Computed values

[r2SCAN+rVV10 shifted to the HSE06 gap] C6H11I3N2 (P-1): theoretical excess of the optical onset over the energy gap = 0.05 eV, E_onset (direct absorption, α = 10/μm) = 2.42 eV, 589 nm absorption coefficient due to k-conserving transitions = 0.00 per μm, photovoltaic efficiency limit of a 0.5 μm film from direct optical transitions = 15.7 %
[r2SCAN+U shifted to the HSE06 gap] Sr4Ca4Mn7TiO24 (Cm): theoretical excess of the optical onset over the energy gap = 0.34 eV, E_onset (direct absorption, α = 10/μm) = 2.58 eV, 589 nm absorption coefficient due to k-conserving transitions = 0.00 per μm, photovoltaic efficiency limit of a 0.5 μm film from direct optical transitions = 12.6 %